Computed values

## K6Na3GaSb4 (P63/mmc), K vacancy
r2SCAN+rVV10 with HSE06 band edges results
remark: further charges may be stable
number of unpaired electrons in the 0 charge state: 1
number of unpaired electrons in the -1 charge state: 0.00

## CaPtGa2 (Cmcm)
r2SCAN results
upper limit of the phonon spectrum: 243 cm^-1
mean phonon frequency: 138 cm^-1
equivalent Debye temperature for the first phonon frequency moment: 265 K
largest frequency gap in the phonon band structure: 0 cm^-1
zero-point energy (ZPE): 25.7 meV/atom
constant-volume specific heat (Cv, 298 K): 0.255 J g⁻¹ K⁻¹

## Al4NiZn (I4_1/amd, #141)
BEEF-vdW results
computed energy gap: 0.0 eV

## Na5P3O10·6H2O (P-1, #2)
r2SCAN+rVV10 results
splitting of the top two valence bands: 0.00 eV

## PtTe2 (P-3m1), at 600 K
r2SCAN+rVV10 results
upper cut-off frequency enclosing 50% of the integrated spectral thermal conductivity κ(ω): 60 cm^-1
upper cut-off frequency enclosing 90% of the integrated spectral thermal conductivity κ(ω): 99 cm^-1

## Ge2In3La3Rh (P-62m, #189)
r2SCAN results
product of resistivity and electron mean free path along the least favourable axis: 55.7 ×10⁻¹⁶ Ω m²

## (11-20)-oriented Cd4MgS5 surface (R3m, #160), Cd4MgS5-terminated, with Cd4MgS5 beneath, from the bulk band edges
r2SCAN+rVV10 results
E_vac − E_CBM: 4.4 eV

## CaIrSrZn (R3m, #160)
r2SCAN+rVV10 results
average interband dielectric loss factor ε″ over the 800–2500 nm band: 20

## As4Be2SiSn (I-4, #82)
r2SCAN results
G: 53.4 GPa
modulus of elasticity in tension: 129 GPa
Poisson's ratio: 0.21
theoretical density: 4.69 g/cm3
bulk modulus under hydrostatic loading: 74.9 GPa
elastic anisotropy (universal index): 0.30

## C4H9N4Sb (P-1, #2)
r2SCAN+rVV10 results
single-crystal elastic constant C45: -2.5 GPa
single-crystal elastic constant C46: 0.1 GPa
single-crystal elastic constant C56: 0.2 GPa

## O4PdTi (Cmmm, #65)
r2SCAN results
single-crystal elastic constant C44: 141 GPa
single-crystal elastic constant C55: 92.6 GPa
single-crystal elastic constant C66: 14.0 GPa

## Br6CdMn2 (P-31m, #162)
r2SCAN+U+rVV10 results
single-crystal elastic constant C11: 57.5 GPa
single-crystal elastic constant C12: 19.9 GPa
single-crystal elastic constant C13: 9.5 GPa
single-crystal elastic constant C33: 24.4 GPa
single-crystal elastic constant C44: 6.0 GPa
single-crystal elastic constant C15: 1.7 GPa